Calculated properties

BaSrTiSnO6 (Pmmm)
functional: MACE-MPA-0 (machine-learned potential)
unit cell volume (10 atoms): 134.2 Å³

In3Al3Sb2As4 (P3m1)
functional: r²SCAN
cell volume (Z = 1): 333.5 Å³

Cu2GeO3 (Pma2)
functional: r²SCAN
volume of the unit cell: 355.0 Å³
number of formula units Z: 4
volume per atom: 14.79 Å³

B2NP (P3m1)
functional: GFN1-xTB (tight binding)
cell volume V: 35.88 Å³
number of formula units Z: 1
volume per atom: 8.969 Å³